Hf$_{2}$Zr$_{3}$VN$_{6}$ (space group P3m1, #156); DFT (PBE); conventional cell volume (12 atoms) 137.3 Å³
TiMn$_{2}$Pd$_{8}$ (space group C2/m, #12); r2SCAN meta-GGA; conventional cell volume 327.1 Å³; number of atoms in the cell 22
NaAgAuTaO$_{4}$ (space group P2/c, #13); HSE06 hybrid DFT; conventional cell volume (16 atoms) 233.8 Å³
BaAu2SiSe4 (space group I222); DFT (PBEsol); conventional cell volume (16 atoms) 421.4 Å³
Sn$_{3}$S$_{4}$Se$_{2}$ (space group P-3m1, #164); MACE-MPA-0+D3(BJ) (machine-learned potential); conventional cell volume (Z = 1) 212.6 Å³
Na$_{12}$Li$_{4}$Al$_{4}$GeTe$_{12}$ (space group I23, #197); HSE06 hybrid DFT; conventional cell volume 1917 Å³; number of atoms in the cell 66
AgIrTe$_{4}$ (space group P2/m, #10); r2SCAN meta-GGA; conventional cell volume 164.2 Å³; number of formula units Z 1
VMoS$_{2}$Se$_{2}$ (space group P-6m2, #187); PBE+D3(BJ); conventional cell volume (6 atoms) 109.1 Å³
D019 Mg$_{3}$Cd; vdW-DF-cx; conventional cell volume 172.1 Å³; number of formula units Z 2
CaIn$_{2}$P$_{2}$ (space group R-3m, #166); r2SCAN meta-GGA; conventional cell volume (hexagonal axes, Z = 3) 372.8 Å³
BeCd$_{3}$ZnTe$_{5}$ (space group R3m, #160); DFT (PBEsol); conventional cell volume (hexagonal axes) 912.1 Å³; number of atoms in the cell 30; volume per atom 30.40 Å³
titanium (space group Im-3m, #229); DFT-LDA; conventional cell volume 31.70 Å³; number of atoms in the cell 2
AgGa$_{5}$Al$_{6}$ (space group C2/m, #12); r2SCAN meta-GGA; conventional cell volume 397.0 Å³; number of atoms in the cell 24; volume per atom 16.54 Å³
In$_{2}$GaSbAs$_{4}$ (space group I-42m, #121); r2SCAN meta-GGA; conventional cell volume (Z = 2) 452.8 Å³
double perovskite Ba$_{2}$LuSbO$_{6}$; DFT (PBEsol); conventional cell volume (40 atoms) 577.3 Å³
Ba$_{3}$SrCrO$_{6}$ (space group C2/c, #15); PBE+U; conventional cell volume 742.3 Å³; number of formula units Z 4